Crystal & Space group & Method & Result \\
\hline
Sc$_2$HfFe$_6$ & No. 74 & r2SCAN & volume of the conventional unit cell (Z = 4) 522.4 Å³; volume per atom 14.51 Å³ \\
VW2Fe4Ga & Pmmm & PET-OMat-S (machine-learned potential) & unit cell volume 102.6 Å³; number of atoms in the cell 8 \\
LiV$_8$Ag$_3$ & No. 123 & PBE & unit cell volume (Z = 1) 180.7 Å³ \\
Ti$_4$InGeC$_2$ & No. 187 & PBEsol & conventional cell volume (Z = 1) 110.7 Å³; volume per atom 13.84 Å³ \\
LiZrPtGa & No. 216 & HSE06 & cell volume (16 atoms) 249.6 Å³; volume per atom 15.60 Å³ \\
Co$_2$AgCu$_2$ & No. 107 & PET-OMat-S (machine-learned potential) & unit cell volume (Z = 2) 126.6 Å³ \\
Y$_4$AlSi$_3$ & No. 25 & r2SCAN & cell volume 180.8 Å³; number of formula units Z 1; volume per atom 22.60 Å³ \\
nickeline (NiAs) & P63/mmc & PBE & unit cell volume (Z = 2) 58.19 Å³ \\
Ti$_4$InN$_2$Se & No. 38 & r2SCAN & cell volume V 220.9 Å³; number of formula units Z 2; volume per atom 13.81 Å³ \\
CuPN$_2$ & No. 122 & PET-OMAD-S (machine-learned potential) & unit cell volume 151.2 Å³; number of formula units Z 4 \\
Pd2CuIn & I4/mmm & r²SCAN+rVV10 & unit cell volume 120.2 Å³; number of atoms in the cell 8 \\
Sn$_2$AsF & No. 31 & rev-vdW-DF2 & unit cell volume 203.4 Å³; number of atoms in the cell 8; volume per atom 25.42 Å³ \\
KHg$_2$ & No. 74 & r2SCAN & unit cell volume 380.9 Å³; number of atoms in the cell 12 \\
Sc4N2Se3 & C2/m & PET-OMAD-S (machine-learned potential) & unit cell volume 333.7 Å³; number of atoms in the cell 18 \\
Zr$_2$PtS$_6$ & No. 164 & LDA & unit cell volume (9 atoms) 177.2 Å³ \\
LaNi$_2$SbC & No. 63 & BEEF-vdW & cell volume V 347.6 Å³; number of atoms in the cell 20; volume per atom 17.38 Å³ \\
MgZn7S6Se2 & P3m1 & PET-MAD-S 1.6 (machine-learned potential) & volume of the conventional unit cell 331.7 Å³; number of atoms in the cell 16 \\
ordered ZnS$_{0.8}$Te$_{0.2}$ & No. 119 & Stillinger-Weber (force field) & cell volume (20 atoms) 433.6 Å³; volume per atom 21.68 Å³ \\
Gd3In & Pm-3m & r2SCAN & unit-cell volume 116.7 Å³; number of atoms in the cell 4 \\
nitronium nitrate (N$_2$O$_5$) & - & r²SCAN+rVV10 & cell volume 158.3 Å³; number of formula units Z 2 \\
Sr$_3$Mg$_2$Cd$_2$La & No. 107 & PBEsol & unit cell volume (Z = 4) 1024 Å³ \\
Li2Zn2W3O12 & P1 & r2SCAN & conventional cell volume 274.0 Å³; number of atoms in the cell 19; volume per atom 14.42 Å³ \\
Co7RhZn4B4 & P1 & PBEsol & unit cell volume (Z = 1) 159.8 Å³ \\
ScIrBi & No. 216 & PBE & volume of the conventional unit cell (Z = 4) 273.0 Å³ \\
Ag & R-3m & r2SCAN & volume of the unit cell (hexagonal axes) 155.9 Å³; number of atoms in the cell 9 \\
HgZnS$_2$ & No. 26 & PET-OMat-S (machine-learned potential) & unit cell volume 186.8 Å³; number of formula units Z 2 \\
K$_5$CuO$_2$Te & No. 123 & PBEsol & volume of the unit cell 253.8 Å³; number of formula units Z 1; volume per atom 28.20 Å³ \\
Sr$_2$HfPbO$_6$ & No. 225 & LAK & conventional cell volume 590.7 Å³; number of formula units Z 4; volume per atom 14.77 Å³ \\
LiBaHoTe3 & Cmcm & r²SCAN+rVV10 & unit cell volume 759.6 Å³; number of formula units Z 4 \\
ScHfCo6B4 & P6/mmm & r2SCAN & unit-cell volume (Z = 1) 120.1 Å³; volume per atom 10.01 Å³ \\
Gd$_2$Mo$_2$O$_7$ & No. 12 & PBEsol & conventional cell volume 341.7 Å³; number of formula units Z 2; volume per atom 15.53 Å³ \\
ordered InAs$_{0.8}$Sb$_{0.2}$ & No. 82 & PET-OMat-S (machine-learned potential) & volume of the unit cell (20 atoms) 618.9 Å³; volume per atom 30.95 Å³ \\